{"compound": "Be2AlB", "space_group": "I4mm, No. 107", "method": "r²SCAN", "unit cell volume [Å³]": 80.48, "number of formula units Z": 2, "volume per atom [Å³]": 10.06}
{"compound": "InAlAsP", "space_group": "P3m1, No. 156", "method": "GGA-PBE", "volume of the unit cell (4 atoms) [Å³]": 99.75, "volume per atom [Å³]": 24.94}
{"compound": "Ga2SeS2", "space_group": "Cmc21", "method": "r2SCAN+rVV10", "cell volume V [Å³]": 423.8, "number of atoms in the cell": 20}
{"compound": "TaW2", "space_group": "P63/mmc, No. 194", "method": "SevenNet-0 (machine-learned potential)", "volume of the unit cell (12 atoms) [Å³]": 209.1}